DFT results

* FeNi2Se3 (P21/m, No. 11): r²SCAN+rVV10 cell volume V 215.2 Å³, number of atoms in the cell 12, volume per atom 17.93 Å³
* O2SnZn (I41/amd, No. 141): r2SCAN unit-cell volume 213.8 Å³, number of formula units Z 4
* Mg3Zn5S6Se2 (P3m1): PET-MAD-S 1.6 (machine-learned potential) unit cell volume 344.1 Å³, number of formula units Z 1, volume per atom 21.51 Å³
* Al2In3NSb4 (R3m, No. 160): PET-OMat-S (machine-learned potential) unit cell volume (hexagonal axes, 30 atoms) 892.0 Å³
* Rh4In3Ga (P4/mmm): r2SCAN cell volume 125.8 Å³, number of atoms in the cell 8
* Al2Co3Ti5 (P4/mmm, No. 123): PET-OMat-S (machine-learned potential) conventional cell volume (Z = 1) 144.6 Å³
* AuCs2S4Ta (Fddd, No. 70): r²SCAN+rVV10 cell volume V (64 atoms) 2003 Å³, volume per atom 31.30 Å³
* GeSi5Ta3 (C2, No. 5): PBEsol unit cell volume 262.2 Å³, number of atoms in the cell 18
* Al3Ge2Mg3Zn (P-62m, No. 189): r²SCAN+rVV10 cell volume (9 atoms) 159.7 Å³
* LuSe4Ta (P2/c, No. 13): HSE06 volume of the unit cell (Z = 2) 293.9 Å³
* Nb2O8TiW (Cmmm, No. 65): r²SCAN+rVV10 conventional cell volume (24 atoms) 270.2 Å³, volume per atom 11.26 Å³
* Cl4O3SSe (P-1, No. 2): r²SCAN+D4 unit cell volume 386.8 Å³, number of formula units Z 2